Simulation summary

## Na3Fe2RhAs3 [Pmmn]
r2SCAN results
unit cell volume (18 atoms): 336.2 Å³

## PbCdSn2Se4 [P2/m]
LAK results
unit cell volume (Z = 1): 230.5 Å³

## monoclinic IrSb₂O₅ [Cc]
r2SCAN+rVV10 results
unit cell volume (Z = 20): 1978 Å³

## K2CaBr4 [Pbam]
r2SCAN results
unit cell volume (14 atoms): 485.9 Å³
volume per atom: 34.71 Å³

## orthorhombic Mg₃Au [Pnma]
r2SCAN results
unit cell volume (16 atoms): 330.9 Å³

## tetragonal HgZn₄BeTe₆ [P-42₁m]
r2SCAN+rVV10 results
unit cell volume (Z = 2): 671.5 Å³
volume per atom: 27.98 Å³

## Li5Nd3C2 [P4/mmm]
r2SCAN+rVV10 results
unit cell volume: 233.9 Å³
number of formula units Z: 1
volume per atom: 23.39 Å³

## rock-salt LaP [Fm-3m]
PET-OMat-S (machine-learned potential) results
unit cell volume: 221.7 Å³
number of formula units Z: 4

## Rb2MnHgCl6 [Fm-3m]
MACE-MPA-0 (machine-learned potential) results
remark: not the ground state
unit cell volume (40 atoms): 1130 Å³
volume per atom: 28.26 Å³

## monoclinic Mg₂PdAu₃Zn₁₀ [Cm]
PET-MAD-S 1.6 (machine-learned potential) results
unit cell volume: 507.2 Å³
number of atoms in the cell: 32

## cubic WS₃ [Pm-3m]
GFN1-xTB (tight binding) results
unit cell volume: 101.6 Å³
number of atoms in the cell: 4

## trigonal Al₃As₃Si₃SeS₂ [P31m]
PBEsol+D3(BJ) results
unit cell volume: 258.9 Å³
number of atoms in the cell: 12

## rhombohedral Ba₄Si₅Ge₃ [R3]
PET-OMAD-S (machine-learned potential) results
unit cell volume (hexagonal axes): 925.0 Å³
number of atoms in the cell: 36

## monoclinic Ga₈Te₅S₃ [Pm]
rev-vdW-DF2 results
unit cell volume: 440.2 Å³
number of formula units Z: 1
volume per atom: 27.52 Å³

## rhombohedral BiScO₃ [R3c]
r2SCAN results
unit cell volume (hexagonal axes): 413.7 Å³
number of atoms in the cell: 30

## rhombohedral Hf₃ZrO₈ [R-3m]
r2SCAN results
unit cell volume (hexagonal axes): 385.9 Å³
number of atoms in the cell: 36

## tetragonal TaTiMo [I4mm]
SevenNet-0 (machine-learned potential) results
unit cell volume (Z = 2): 100.5 Å³

## cubic TmZn [Pm-3m]
r2SCAN, at 300 K with vibrations results
unit cell volume: 42.90 Å³
number of atoms in the cell: 2

## hexagonal AlB₅N₅As [P-6m2]
r2SCAN+rVV10 results
unit cell volume: 152.6 Å³
number of atoms in the cell: 12

## monoclinic Pd₃PtB₂ [Pm]
r2SCAN results
unit cell volume (Z = 1): 76.92 Å³

## orthorhombic Eu₂MgZnAl₆ [C222]
HSE06 results
unit cell volume: 439.2 Å³
number of formula units Z: 2

## rhombohedral InC₃Br [R-3m]
rev-vdW-DF2 results
unit cell volume (hexagonal axes): 645.3 Å³
number of formula units Z: 6

## CaAlTaO5 [C2/c]
r2SCAN results
unit cell volume: 403.0 Å³
number of formula units Z: 4
volume per atom: 12.59 Å³

## Ti2N2O [Cmc21]
PBEsol results
unit cell volume (Z = 4): 325.4 Å³